DFT results

melilite-type Be2Y2GeO7 was studied in r2SCAN, where its rms displacement at 298 K (Y, c) equals 0.067 Å, its rms displacement at 298 K (Y, perpendicular to c) equals 0.065 Å, its rms displacement at 298 K (Be, c) equals 0.068 Å, its rms displacement at 298 K (Be, perpendicular to c) equals 0.072 Å, its rms displacement at 298 K (Ge, c) equals 0.058 Å and its rms displacement at 298 K (Ge, perpendicular to c) equals 0.056 Å.
Positive charge carriers (holes) in SrSb2F12 [P-1] was studied in r²SCAN + SOC (remark: The holes are so heavy that they may hop rather than move in bands, which the calculation assumes), where its Seebeck coefficient at 900 K (doping 1e+18 per cm³) equals 923 μV/K, its Seebeck coefficient at 900 K (doping 1e+19 per cm³) equals 724 μV/K, its Seebeck coefficient at 900 K (doping 1e+20 per cm³) equals 526 μV/K and its Seebeck coefficient at 900 K (doping 1e+21 per cm³) equals 328 μV/K.
Within HSE06, SnC5Si2 [I-4] is found to have a mean electron effective mass of 0.46 m_e.
AlZn3Ir2Ca2 [Cm] was studied in r2SCAN, where its field gradient Vzz (Al) equals 3.24 ×10²¹ V/m², its field gradient's asymmetry (Al) equals 0.36, its quadrupole coupling size (Al) equals 11.5 MHz and its highest NQR line (Al) equals 3.37 MHz.
Ga3Cu12Mn [P4/mmm] was studied in r2SCAN, where its largest atomic moment equals 3.94 μB, its magnetisation equals 0.00 T, its size of the spin polarisation at Fermi level equals 0.00 % and its lead of parallel spins over the best other order equals -22 meV per magnetic atom.
Within r2SCAN, Y4SiAs2Se [I-4m2] is found to have a mean Bader charge (Y) of 1.78 e, a mean Bader charge (Si) of -1.96 e, a mean Bader charge (As) of -1.84 e and a mean Bader charge (Se) of -1.48 e.
SrLiP [P63/mmc] was studied in r2SCAN, where its electrons per atom (filled shells, P 3p) equals 5.0 and its band centre from the valence band top (filled shells, P 3p) equals -1.33 eV.
ZnCaBaAs2(110) surface [Cmc21] (film thickness 4.2 Å) was studied in r2SCAN, where its surface electron affinity equals 1.8 eV.